Crystal, Symmetry, Method, Remark, Bulk over shear modulus, Longitudinal sound speed [km/s], Transverse sound speed [km/s], Mean sound speed [km/s], Debye temperature [K], Minimum lattice thermal conductivity [W/(m K)]
Na2ZnU2(C2O4)6·4H2O, P-1, r2SCAN+U, -, 2.14, 4.53, 2.43, 2.72, 363, 1.1
SrHfZr2N4, R3m, r2SCAN, "metallic, and in good metals electrons carry most of the heat", 1.45, 7.06, 4.23, 4.68, 592, 1.6